DFT results

MgSbS2Cl (space group C2/m, no. 12) by r2SCAN+rVV10 shifted to the HSE06 gap → index of refraction at 589 nm for light polarized 35° from the c-axis 2.45, n(589 nm) at 35° from the a axis 2.86, b-axis refractive index at 589 nm 2.90
NaSeH (space group R3m, no. 160) by r2SCAN shifted to the HSE06 gap → ordinary index no at 589 nm (E ⊥ c) 1.98, refractive index for 589 nm light polarised parallel to the c-axis 1.99
Ag2Ta2O3F6 (space group P212121, no. 19) by r2SCAN shifted to the HSE06 gap → na(589 nm) 1.82, b-axis refractive index at 589 nm 1.80, refractive index for 589 nm light polarised parallel to the c-axis 1.80
RbErGeBr6 (space group P312) by r2SCAN+rVV10 shifted to the HSE06 gap → ordinary index no at 589 nm (E ⊥ c) 2.00, refractive index for 589 nm light polarised parallel to the c-axis 1.94
Na3IO4 (space group Pmn21, no. 31) by r2SCAN shifted to the HSE06 gap → na(589 nm) 2.01, b-axis refractive index at 589 nm 1.85, refractive index for 589 nm light polarised parallel to the c-axis 1.84
LiBa3RuO6 (space group R-3c) by r2SCAN shifted to the HSE06 gap → ordinary index no at 589 nm (E ⊥ c) 2.24, refractive index for 589 nm light polarised parallel to the c-axis 2.31
Li7Cu2N3 (space group R-3m, no. 166) by r2SCAN shifted to the HSE06 gap → ordinary index no at 589 nm (E ⊥ c) 2.58, refractive index for 589 nm light polarised parallel to the c-axis 3.66
Na2UTe2O10 (space group C2/m) by r2SCAN shifted to the HSE06 gap → index of refraction at 589 nm for light polarized 23° from the c-axis 1.85, b-axis refractive index at 589 nm 1.89, n(589 nm) at 21° from the a axis 1.92
Li2V2SeS3 (space group P3m1, no. 156) by r2SCAN shifted to the HSE06 gap → ordinary index no at 589 nm (E ⊥ c) 3.90, refractive index for 589 nm light polarised parallel to the c-axis 2.99
LiScGeS3 (space group P21/m, no. 11) by r2SCAN+rVV10 shifted to the HSE06 gap → n(589 nm) at 33° from the a axis 2.73, b-axis refractive index at 589 nm 3.14, index of refraction at 589 nm for light polarized 22° from the c-axis 3.17
AgInSnTe4 (space group I-4, no. 82) by r2SCAN+rVV10 shifted to the HSE06 gap → ordinary index no at 589 nm (E ⊥ c) 4.22, refractive index for 589 nm light polarised parallel to the c-axis 4.18
Li2YNpTe4 (space group P2/m, no. 10) by r2SCAN+rVV10 shifted to the HSE06 gap → refractive index (589 nm, nearly ⊥ bc plane) 2.94, b-axis refractive index at 589 nm 3.17, index of refraction at 589 nm for light polarized 5° from the c-axis 3.29
Ca2V2O7(O2) (space group C2/c, no. 15) by r2SCAN shifted to the HSE06 gap → b-axis refractive index at 589 nm 1.81, n(589 nm) at 11° from the a axis 1.85, index of refraction at 589 nm for light polarized 36° from the c-axis 1.90
CsRbAs2P (space group Fmmm) by r2SCAN+rVV10 shifted to the HSE06 gap → na(589 nm) 2.47, b-axis refractive index at 589 nm 2.08, refractive index for 589 nm light polarised parallel to the c-axis 1.95
Gd2P3N7 (space group P-421m, no. 113) by r2SCAN shifted to the HSE06 gap → ordinary index no at 589 nm (E ⊥ c) 2.17, refractive index for 589 nm light polarised parallel to the c-axis 2.26
C8H24Cl2N2Si4 (space group P21/c, no. 14) by r2SCAN+rVV10 shifted to the HSE06 gap → n(589 nm) at 51° from the a axis 1.59, b-axis refractive index at 589 nm 1.60, index of refraction at 589 nm for light polarized 28° from the c-axis 1.62
Ca2MoO4 (space group Pbca, no. 61) by r2SCAN+U shifted to the HSE06 gap → na(589 nm) 2.22, b-axis refractive index at 589 nm 2.26, refractive index for 589 nm light polarised parallel to the c-axis 2.18
Pb2Pa2S7 (space group Imm2, no. 44) by r2SCAN shifted to the HSE06 gap → na(589 nm) 4.26, b-axis refractive index at 589 nm 4.29, refractive index for 589 nm light polarised parallel to the c-axis 3.93
Rb3Ca2PaO6 (space group C2/m) by r2SCAN shifted to the HSE06 gap → refractive index at 589 nm normal to the ab plane 1.78, b-axis refractive index at 589 nm 1.82, na(589 nm) 1.82